Computed values

PBEsol+DMFT at 600 K with a fixed double counting predicts that rhombohedral Co<sub>2</sub>La in R3m (double counting: fixed, kelvin: 600) has a magnetic ions' share of the states at the poorer edge of the gap by DMFT, taken as 0 if there is no gap or a wide band sets it of 0.0 %.
PBEsol+DMFT at 600 K gives Co2SiO4 in I-42d (kelvin: 600) a magnetic ions' share of the states at the poorer edge of the gap by DMFT, taken as 0 if there is no gap or a wide band sets it of 0.0 % and a mean lasting moment of the Co atoms by DMFT of 2.9 μB.
PBEsol+DMFT at 600 K with a fixed double counting predicts that monoclinic Al<sub>2</sub>Mn<sub>3</sub>Si<sub>4</sub> in C2 (double counting: fixed, kelvin: 600) has a magnetic ions' share of the states at the poorer edge of the gap by DMFT, taken as 0 if there is no gap or a wide band sets it of 0.0 % and a mean lasting moment of the Mn atoms by DMFT of 0.4 μB.
PBEsol+DMFT at 600 K predicts that tetragonal FeO in I4/mmm (double counting: following, kelvin: 600) has a magnetic ions' share of the states at the poorer edge of the gap by DMFT, taken as 0 if there is no gap or a wide band sets it of 0.0 %.
PBEsol+DMFT at 600 K gives orthorhombic CaO<sub>3</sub>V in Imma (double counting: following, kelvin: 600) a magnetic ions' share of the states at the poorer edge of the gap by DMFT, taken as 0 if there is no gap or a wide band sets it of 0.0 %.
PBEsol+DMFT at 600 K with a fixed double counting predicts that trigonal FeNbTe<sub>2</sub> in P3m1 (double counting: fixed, kelvin: 600) has a magnetic ions' share of the states at the poorer edge of the gap by DMFT, taken as 0 if there is no gap or a wide band sets it of 0.0 %.
PBEsol+DMFT at 600 K with a fixed double counting predicts that Mn6PtAu2 in I4/mmm (double counting: fixed, kelvin: 600) has a magnetic ions' share of the states at the poorer edge of the gap by DMFT, taken as 0 if there is no gap or a wide band sets it of 0.0 %.